Simulation summary

CrIn₃Mg₂S₈ (space group R3̄m)
functional: r²SCAN
energy above hull (E_hull): 18 meV/atom
cohesive energy of the solid: 3.77 eV atom⁻¹
mass per unit volume: 3.86 g/cc

FeKRbCl₄ (space group P2₁)
functional: r²SCAN+U+rVV10
energy above hull (E_hull): 35 meV/atom
mass per unit volume: 2.59 g/cc

HgAgSe (space group C2/m)
functional: r²SCAN+rVV10
energy above hull (E_hull): 38 meV/atom
cohesive energy of the solid: 2.34 eV atom⁻¹
mass per unit volume: 8.74 g/cc
energy of formation including the spin-orbit interaction: -0.132 eV atom⁻¹

Sc₃Se₄O₁₂F (space group P6₃)
functional: r²SCAN
energy above hull (E_hull): 1 meV/atom
cohesive energy of the solid: 4.95 eV atom⁻¹
mass per unit volume: 4.01 g/cc

MnScInTe3 (space group Cmcm)
functional: r²SCAN+rVV10
energy above hull (E_hull): 37 meV/atom
cohesive energy of the solid: 3.80 eV atom⁻¹
mass per unit volume: 5.69 g/cc
energy of formation including the spin-orbit interaction: -0.820 eV atom⁻¹

CoGdH₆ (space group R3̄m)
functional: r²SCAN
energy above hull (E_hull): 0.0 meV/atom
cohesive energy of the solid: 3.25 eV atom⁻¹
mass per unit volume: 6.13 g/cc

GaCoMgO₄ (space group P4₁22)
functional: r²SCAN+U
energy above hull (E_hull): 0.0 meV/atom
mass per unit volume: 5.34 g/cc

CsNaAg2Po2 (space group P-3m1)
functional: r²SCAN+rVV10
energy above hull (E_hull): 15 meV/atom
cohesive energy of the solid: 2.75 eV atom⁻¹
mass per unit volume: 6.80 g/cc
energy of formation including the spin-orbit interaction: -0.501 eV atom⁻¹

Ca2Nb2O7 (space group P21)
functional: r²SCAN
energy above hull (E_hull): 0.0 meV/atom
cohesive energy of the solid: 6.56 eV atom⁻¹
mass per unit volume: 4.49 g/cc
lab value: density 4.39 g/cm³

Gd₂Ge₂O₇ (space group P1)
functional: r²SCAN
energy above hull (E_hull): 15 meV/atom
cohesive energy of the solid: 6.01 eV atom⁻¹
mass per unit volume: 6.61 g/cc
lab value: Gd2Ge2O7 (phase not stated): density 6.7 g/cm³

KTl2OsBr8 (space group P2/m)
functional: r²SCAN+rVV10
energy above hull (E_hull): 76 meV/atom
cohesive energy of the solid: 2.90 eV atom⁻¹
mass per unit volume: 5.40 g/cc
energy of formation including the spin-orbit interaction: -0.704 eV atom⁻¹

MgV4O10 (space group P-1)
functional: r²SCAN+U
energy above hull (E_hull): 30 meV/atom
mass per unit volume: 3.18 g/cc